Q: What does r2SCAN+rVV10 give for Ca2ZnSb [Amm2]?
A: The Zn 3d orbital occupancy per atom is 10, the centre of gravity of the occupied Zn 3d states with respect to the Fermi energy is -7.41 eV, the Sb 5s orbital occupancy per atom is 1.8, the centre of gravity of the occupied Sb 5s states with respect to the Fermi energy is -9.72 eV, the Sb 5p orbital occupancy per atom is 4.9 and the centre of gravity of the occupied Sb 5p states with respect to the Fermi energy is -2.70 eV.

Task: estimate the r2SCAN+rVV10 and r2SCAN result for InGeS₃ [C2/m, #12].
Answer: Frohlich constant for electrons 0.848, binding energy of the electron polaron 24 meV, polaron effective mass m*p (electron) 0.37 m0 and effective LO phonon energy ħω_LO 28 meV

Task: estimate the r²SCAN result for Ba2MgSi2O7 [C2/c] (at 600 K).
Answer: 50% quantile of the κL-weighted phonon frequency distribution for a 100 nm grain size 63 cm-1 and 90% quantile of the κL-weighted phonon frequency distribution for a 100 nm grain size 486 cm-1

Q: What does r²SCAN give for a (116)-oriented surface of LuCuAl₄ [I4/mmm, #139]?
A: The work function is 4.23 eV.